DFT results

Hf6PdSn2 [P-62m] by r2SCAN meta-GGA (remark: metallic, and in good metals electrons carry most of the heat) -> bulk modulus divided by modulus of rigidity 2.09, P-wave velocity VP 4.16 km/s, transverse sound velocity 2.25 km/s, mean sound velocity vm 2.51 km/s, θ_Debye 270 K, minimum lattice thermal conductivity κ_min 0.63 W m-1 K-1
MgMn4O8 (magnesium manganese oxide) [P-1, triclinic] by r2SCAN+U -> bulk modulus divided by modulus of rigidity 1.73, P-wave velocity VP 6.67 km/s, transverse sound velocity 3.81 km/s, mean sound velocity vm 4.24 km/s, θ_Debye 566 K, minimum lattice thermal conductivity κ_min 1.6 W m-1 K-1